r2SCAN gives orthorhombic NaAlF4 [Pnma, #62] a static k value of 7.